Compound; Symmetry; System; Theory; Remark; Magnetic moment [μB/atom]
cubic FeO16Pt12; Fm-3; -; r²SCAN+U; the magnetic order is undecided; 0.17
cubic Co3Ni; Pm-3m; -; r²SCAN; -; 1.56
orthorhombic CuGeNb; Pnma; -; r²SCAN; -; 0.00
tetragonal Al2FePd (110); P4/mmm; 4.1-Å-thick slab; PBEsol+SOC; -; 0.62
orthorhombic CuGe3Pr; Cmmm; -; r²SCAN; 4f moments left out; 0.00
Cu3TiS4; I-42m; -; r²SCAN; -; 0.11
rhombohedral Cl2Cr3H6NiO6; R-3m; -; r²SCAN+U; -; 0.56
tetragonal ordered MgMnSn0.75Ge0.25; I4mm; -; r²SCAN; -; 1.27
TaVO4; P21/c; -; r²SCAN+U; -; 0.00
monoclinic AcNpSe4Tl2; P2/m; -; r²SCAN+rVV10; -; 0.00
Ba2RhCu; P63/mmc; -; vdW-DF3-opt2; -; 0.00
orthorhombic HfN4Zn4; Pnnm; -; r²SCAN; -; 0.00
monoclinic ClFeLiMoO4; P21/m; -; r²SCAN+U; -; 0.00
cubic CrRh; Pm-3m; -; PBEsol; -; 1.50
cubic Co6SbSc12; Im-3; -; r²SCAN; -; 0.05
Be3B2; R-3c; -; r²SCAN; -; 0.00
orthorhombic EuGa2Se4; Fddd; -; r²SCANh; -; 0.00
hexagonal CoIn3Sc8; P63mc; -; r²SCAN; -; 0.00
orthorhombic Co12MoTaTi2; Fmm2; pressurized to 2.5 GPa; PBEsol; -; 0.44
As2CrLa; -; slab model of the (11-20) surface, about 8 Å thick, orientation given in the ordered crystal's axes, with yttrium in place of the outermost lanthanum; r²SCAN; -; 0.95
monoclinic Bi2Na3PuS6; C2/m; -; r²SCAN; -; 0.00
tetragonal GaScY2; P4/mmm; -; r²SCAN; -; 0.00
V2Se3; P-1; (110) surface, 8.0 Å film; PBEsol; not the ground state; 0.21
orthorhombic BiMgNa; Pbca; -; r²SCAN; -; 0.00
monoclinic O6ScV2; Cm; -; r²SCAN+U; -; 0.00
monoclinic Br8GaNpSn2; P2/m; -; r²SCAN+U; -; 0.33
tetragonal PuSbTe; P4/nmm; -; r²SCAN+rVV10; -; 0.00
rhombohedral InKNaO4Sc; R3m; -; r²SCAN; -; 0.00
monoclinic Co4Ir4RhTi3; P2/m; -; HSE06; -; 0.63
monoclinic ordered In0.5Ga0.5VO3; P21; -; r²SCAN+U; -; 0.00
tetragonal CoRh6Ta; P4/mmm; -; HSE06; -; 0.41
rhombohedral InSbSeZn; R3m; -; r²SCAN+rVV10; -; 0.00